When the point defect V_Te in tetragonal AgCd2AlTe4 (I-42m) (under the most favorable growth conditions for the defect) is calculated with r²SCAN+rVV10 with HSE06 band edges, the energy of formation for net charge +2 with the electron chemical potential at the VBM is 1.36 eV, the energy of formation for net charge 0 with the electron chemical potential at the VBM is 2.42 eV, the energy of formation for net charge -1 with the electron chemical potential at the VBM is 3.93 eV, the energy of formation for net charge -2 with the electron chemical potential at the VBM is 5.19 eV and the energy of formation for net charge -3 with the electron chemical potential at the VBM is 7.90 eV. When the point defect V_Mg in LiNbO3-type magnesium titanate (R3c) is calculated with r²SCAN with HSE06 band edges, the (2+/3+) charge transition level below the CBM is 4.19 eV and the (+/2+) charge transition level below the CBM is 4.03 eV. We ran r²SCAN+U on beta-NiB4O7 and found that its bulk modulus K is 236 GPa. We ran r²SCAN+rVV10 with HSE06 band edges on the point defect V_Se in tetragonal MgCd4Se5 (I-4) (2c lattice site at (0, 0.5, 0.25) in reduced coordinates) (remark: further charges may be stable) and found that its ZPL (e⁻ capture at q = +1) is 1.27 eV, its lattice relaxation energy for electron capture by the +1 charge state is 0.94 eV, its average vibrational quantum for electron capture by a centre of charge +1 is 10 meV, its Huang–Rhys factor (lower bound) for electron capture in the +1 charge state is 92.1 and its classical electron capture barrier for charge state +1 is 0.03 eV. When SrAu2Zn5 (Immm) is calculated with r2SCAN, the Fermi-level DOS projected onto Sr 4d orbitals (per eV per Sr atom) is 0.68, the Fermi-level DOS projected onto Au 5d orbitals (per eV per Au atom) is 0.061 and the Fermi-level DOS projected onto Zn 3d orbitals (per eV per Zn atom) is 0.006. When monoclinic CrBi4Te7 (C2/m) is calculated with r2SCAN, the average DOS within approximately ±0.4 eV of the Fermi level is 0.171 states/eV per atom, the spin polarization near the Fermi level is 84.24 % and the largest local magnetic moment (spin contribution) is 3.830 μB. When hexagonal Sr5Al5Ge (P-6m2) is calculated with r²SCAN+rVV10, the bulk modulus K is 40 GPa. We ran r²SCAN with spin–orbit coupling on mobile holes (h⁺) in orthorhombic RbCu2VS4 (Ama2) (remark: The undoped crystal's own electrons and holes change the coefficient by 10 μV/K or more up to 10¹⁸ per cm³ at 900 K, and the second set's often at heavier doping and lower temperature too. Those values hang on the gap, and on giving electrons and holes the same relaxation time. r2SCAN usually makes a gap too narrow) and found that its Seebeck coefficient at room temperature and a carrier concentration of 1e+18 cm⁻³ is 646 μV K⁻¹, its Seebeck coefficient at room temperature and a carrier concentration of 1e+19 cm⁻³ is 449 μV K⁻¹, its Seebeck coefficient at room temperature and a carrier concentration of 1e+20 cm⁻³ is 264 μV K⁻¹ and its Seebeck coefficient at room temperature and a carrier concentration of 1e+21 cm⁻³ is 130 μV K⁻¹. When tetragonal Ba8P5Se (I-4) is calculated with r²SCAN+rVV10, the occupation n_5p per Ba atom is 6.0, the occupied Ba 5p band centre relative to EF is -12.82 eV, the occupation n_3p per P atom is 4.9, the occupied P 3p band centre relative to EF is -0.67 eV, the occupation n_4p per Se atom is 5.4 and the occupied Se 4p band centre relative to EF is -2.25 eV. When monoclinic Li2CoCr2O6 (C2/m) is calculated with HSE06, the computed E_gap is 0.0 eV. We ran r2SCAN on monoclinic Mn4Fe2Ga3 (C2/m) and found that its bulk modulus K is 117 GPa. When Ti2NbAlC (P4/mmm) is calculated with r2SCAN, the volume per atom is 15 A^3/atom.